DFT results

Q: What does r2SCAN+rVV10 give for SiTe4 [C2/m] (no spin)?
A: The energy of formation is 0.03 eV/atom.

Task: estimate the hybrid DFT (HSE06) result for MgScAuCu [F$\bar{4}$3m].
Answer: energy of formation -0.51 eV/atom

Q: What does vdW-DF2 give for BaPO$_3$ [Fm$\bar{3}$m]?
A: The energy of formation is -2.09 eV/atom.

Task: estimate the DFT (r2SCAN) result for GdIrIn [P$\bar{6}$2m].
Answer: energy of formation -0.77 eV/atom

Task: estimate the DFT (r2SCAN) result for Sc6Al2O [Fm-3m].
Answer: energy of formation -0.96 eV/atom

Task: estimate the DFT (r2SCAN) result for La3Ga4Ge4 [P2/m].
Answer: energy of formation -0.70 eV/atom

Task: estimate the r2SCAN+rVV10 result for Cs$_4$Pr$_6$C$_2$I$_{13}$ [I4$_1$/amd].
Answer: energy of formation -1.54 eV/atom

Task: estimate the r2SCAN+rVV10 result for C$_5$H$_4$N$_6$O$_4$ [Pca2$_1$].
Answer: energy of formation -0.01 eV/atom

Task: estimate the r2SCAN+rVV10 result for Rb$_4$Pu$_3$SbTe$_8$ [R$\bar{3}$m].
Answer: energy of formation -1.25 eV/atom

Q: What does DFT (r2SCAN) give for rocksaline MgMoN$_2$?
A: The energy of formation is -0.99 eV/atom.

Task: estimate the rVV10 result for Tl$_2$Ga$_2$S$_3$Se [R3m].
Answer: energy of formation -0.39 eV/atom

Task: estimate the DFT (r2SCAN) result for CsAuTl [P21/c].
Answer: energy of formation -0.24 eV/atom

Task: estimate the DFT (r2SCAN) result for CaNiSnN$_2$ [P4/nmm].
Answer: energy of formation -0.30 eV/atom

Task: estimate the DFT (r2SCAN) result for MgAgSb [I-4c2].
Answer: energy of formation -0.26 eV/atom

Task: estimate the PET-OMAD-S (machine-learned potential) result for HfTi3In2Al2 [I4mm].
Answer: energy of formation -0.31 eV/atom

Task: estimate the revTPSS result for Cu3Ga [P63/mmc].
Answer: energy of formation -0.15 eV/atom